Calculated properties

r2SCAN+D3(BJ) predicts that PtTe₂ (platinum telluride) (P6₃mc) has a cell volume (6 atoms) of 157.3 Å³ and a volume per atom of 26.22 Å³. r²SCAN predicts that intermetallic MnW₃Co₈ (P4̄m2) has a cell volume of 146.1 Å³, a number of atoms in the cell of 12 and a volume per atom of 12.17 Å³. r²SCAN gives LiOsF6 (R-3) a cell volume (hexagonal axes) of 300.2 Å³ and a number of atoms in the cell of 24. GGA-PBEsol predicts that InBiTa₂O₈ (indium bismuth tantalum oxide) (P1̄) has a cell volume (Z = 2) of 304.0 Å³ and a volume per atom of 12.67 Å³. r²SCAN gives Sc₂Au₂C (scandium gold carbide) (R3̄m) a cell volume (hexagonal axes, 15 atoms) of 257.3 Å³. PET-OMat-S (machine-learned potential) gives intermetallic AuAg₄In (Cmmm) a cell volume of 222.5 Å³ and a number of formula units Z of 2. PET-OMat-S (machine-learned potential) gives AlIn₃N₄ (aluminum indium nitride) (P6₃mc) a cell volume of 232.5 Å³, a number of atoms in the cell of 16 and a volume per atom of 14.53 Å³. GGA-PBEsol gives HgCd3STe3 (Amm2) a cell volume of 508.4 Å³ and a number of formula units Z of 2. GGA-PBEsol gives SrGaAlSe₄ (strontium gallium aluminum selenide) (P4/nbm) a cell volume of 363.2 Å³, a number of formula units Z of 2 and a volume per atom of 25.94 Å³. r²SCAN predicts that MgRu₂Sb (magnesium ruthenium antimonide) (Fm3̄m) has a cell volume (16 atoms) of 244.3 Å³. r2SCAN+rVV10 gives Na2IrO4 (Pbam) a cell volume of 165.9 Å³, a number of atoms in the cell of 14 and a volume per atom of 11.85 Å³. LDA gives intermetallic CrNi₄ (I4/m) a cell volume (10 atoms) of 100.9 Å³ and a volume per atom of 10.09 Å³. r2SCAN+D3(BJ)-ATM gives intermetallic TaNbRu₃ (Cmcm) a cell volume of 310.4 Å³, a number of formula units Z of 4 and a volume per atom of 15.52 Å³. HSEsol gives Rb2PdAs2 (Cmcm) a cell volume of 600.6 Å³, a number of formula units Z of 4 and a volume per atom of 30.03 Å³. r²SCAN gives AgCuZnSiSe4 (I-4) a cell volume of 362.0 Å³ and a number of atoms in the cell of 16. vdW-DF2 gives Sr2MgGeN (P21/m) a cell volume (Z = 2) of 263.1 Å³. r²SCAN gives Sc₄RhGe₈ (scandium rhodium germanide) (Pmm2) a cell volume of 236.9 Å³ and a number of atoms in the cell of 13. HSE gives Ta₂CN (P3m1) a cell volume (Z = 1) of 53.54 Å³ and a volume per atom of 13.38 Å³. GGA-PBEsol gives LaCuSi (lanthanum copper silicide) (P6₃/mmc) a cell volume (Z = 2) of 124.4 Å³. PBE+U gives Cs₂MnO₂ (cesium manganese oxide) (Ibam) a cell volume of 498.6 Å³ and a number of formula units Z of 4. GGA-PBEsol predicts that B1 ZrC has a cell volume (8 atoms) of 101.4 Å³. PBE0 predicts that RbK3Cl4 (Im-3m) has a cell volume of 456.2 Å³ and a number of formula units Z of 2. r²SCAN predicts that Sc5Pd3 (P63/mcm) has a cell volume (16 atoms) of 314.4 Å³. GGA-PBEsol gives Cs2Rb2NaAg3S4 (Fmm2) a cell volume of 1257 Å³ and a number of formula units Z of 4. r²SCAN predicts that AgScMoO₅ (silver scandium molybdenum oxide) (P2₁/c) has a cell volume of 440.0 Å³ and a number of atoms in the cell of 32. vdW-DF3-opt2 predicts that Ti₂Zr₂Al₂Se₄S₇ (P3̄m1) has a cell volume of 722.2 Å³ and a number of atoms in the cell of 34. LDA predicts that baddeleyite TiO₂ has a cell volume of 111.6 Å³, a number of formula units Z of 4 and a volume per atom of 9.300 Å³. WC predicts that ZrV2N (Cmmm) has a cell volume (Z = 2) of 105.0 Å³ and a volume per atom of 13.12 Å³. GGA-PBEsol gives intermetallic CaLi₂ (I4₁/amd) a cell volume of 325.7 Å³ and a number of formula units Z of 4. GGA-PBEsol predicts that intermetallic ZrAl₂ (Fd3̄m) has a cell volume (Z = 8) of 416.3 Å³. HSE predicts that Cu₂AgAsTe₄ (I4̄2m) has a cell volume of 451.3 Å³ and a number of atoms in the cell of 16. r²SCAN predicts that CdHgS₂ (cadmium mercury sulfide) (R3m) has a cell volume (hexagonal axes) of 309.7 Å³, a number of formula units Z of 3 and a volume per atom of 25.80 Å³.